DFT-HSE06 predicts that PdCuSn2 (11-20) (space group P-3m1, No. 164) (6.1 Å film) has a theoretical E_g of 0.00 eV.

r2SCAN+U predicts that CeTaV2O6 (space group R3, No. 146) has a CBM effective mass of 5.20 m_e.

DFT-r2SCAN predicts that Ti3NiS6 (space group R-3, No. 148) (-3% uniaxial strain along [1-100]) has a mean transverse normal strain of 0.655 %.

r2SCAN+rVV10 gives SeS2 (space group P1, No. 1) a m_h at 28° to the (100) plane normal of 0.94 m_e, a m_h* (30° from c) of 2.1 m_e and an effective mass of holes at 20° to the b-axis of 5.0 m_e.

r2SCAN+U gives MnZrO3 (space group R-3, No. 148) a rate of change of the band gap with pressure of -31.8 meV/GPa, a theoretical band gap volume deformation potential of 4.81 eV, a theoretical derivative of the smallest direct gap with respect to ln V of 4.82 eV, a fractional change in magnetic moment per fractional change in volume of 0.10 and a bulk modulus of elasticity of 151 GPa.

WC gives CoAu2Pd (space group P4/mmm, No. 123) a theoretical E_g of 0.00 eV.

DFT-r2SCAN gives Nb2C (space group Pbcn, No. 60) a bare intraband plasma frequency ħω_p of 2.71 eV, a lowest of the three principal unscreened plasma energies of 2.41 eV, an energy of the lowest plasmon mode of 22.00 eV, a solar absorptance of an opaque sample of 44 %, a daylight transmittance of a 10 nm film of 21 % and a hyperbolic bandwidth of 0.00 eV.

PET-OMAD-S (machine-learned potential) gives AgIn4 (space group I4/m, No. 87) (remark: without LO-TO splitting) a highest phonon wavenumber at q = 0 (without LO–TO splitting) of 120 cm^-1.

DFT-r2SCAN gives Ti3InO (space group Cmcm, No. 63) a total magnetic moment per atom of 0.00 μ_B/atom.

DFT-r2SCAN predicts that cubic double perovskite Ba2MgWO6 has a CBM effective mass of 1.20 m_e.

r2SCAN+rVV10 gives amorphous Hf35Al31Si26Zr8 oxide (remark: a learned potential made the glass) an ε_∞ of 3.30 and a static relative permittivity of 10.8.

DFT-r2SCAN predicts that Y8RhCu2 (space group C2/m) has a (ρλ)_max (worst transport axis) of 40.5 ×10⁻¹⁶ Ω m² and a spin polarization of the current of 14 %.